First-principles data

r2SCAN+rVV10 predicts that Cs3P2 [C2/c] has a ρλ product along the least favorable axis of 181 ×10⁻¹⁶ Ω m² and a spin polarization P of the electric current of -100 %. DFT-r2SCAN gives Ga2MnPd3 [P4/mmm] a ρλ product along the least favorable axis of 28.9 ×10⁻¹⁶ Ω m². DFT-r2SCAN gives Ga5Ru2Sr [Immm] a ρλ product along the least favorable axis of 24.4 ×10⁻¹⁶ Ω m². DFT-r2SCAN gives GaIrLa3 [C2/m] a ρλ product along the least favorable axis of 33.0 ×10⁻¹⁶ Ω m² and a spin polarization P of the electric current of 1 %. DFT-r2SCAN predicts that Co6PdTi5 [Cmmm] has a ρλ product along the least favorable axis of 36.5 ×10⁻¹⁶ Ω m². DFT-r2SCAN predicts that Ge2Pd4Y [P4_2/mnm] has a ρλ product along the least favorable axis of 19.5 ×10⁻¹⁶ Ω m². DFT-r2SCAN gives Ir4NiRh4 [I4/mmm] a ρλ product along the least favorable axis of 7.53 ×10⁻¹⁶ Ω m². DFT-r2SCAN gives Ge4Sc3Zn4 [C2/m] a ρλ product along the least favorable axis of 30.2 ×10⁻¹⁶ Ω m². r2SCAN+rVV10 predicts that AsSb2Te3Y6 [C2/m] has a ρλ product along the least favorable axis of 39.5 ×10⁻¹⁶ Ω m². r2SCAN+rVV10 predicts that CTa2Te2 [R-3m] has a ρλ product along the least favorable axis of 426 ×10⁻¹⁶ Ω m². DFT-r2SCAN gives GaLa2NY [P4/mmm] a ρλ product along the least favorable axis of 24.1 ×10⁻¹⁶ Ω m². DFT-r2SCAN predicts that CoIn3Mg3Pd2 [P-62m] has a ρλ product along the least favorable axis of 23.7 ×10⁻¹⁶ Ω m². DFT-r2SCAN predicts that Mo2Ta2Ti4W [P-1] has a ρλ product along the least favorable axis of 13.8 ×10⁻¹⁶ Ω m². DFT-r2SCAN predicts that CuSb3Ti2 [P-4m2] has a ρλ product along the least favorable axis of 49.5 ×10⁻¹⁶ Ω m² and a spin polarization P of the electric current of -4 %. DFT-r2SCAN predicts that GaIrMnV [I-4m2] has a ρλ product along the least favorable axis of 15.6 ×10⁻¹⁶ Ω m² and a spin polarization P of the electric current of -29 %. DFT-r2SCAN predicts that Al5IrMg [P4/mmm] has a ρλ product along the least favorable axis of 17.8 ×10⁻¹⁶ Ω m².